Computed values

r2SCAN run on AcBiPa2O8 (Pmmm, No. 47) finished: electric field gradient (EFG) Vzz at protactinium nuclei = 17.7 ×10²¹ V/m², (Vxx − Vyy)/Vzz at the Pa site = 0.07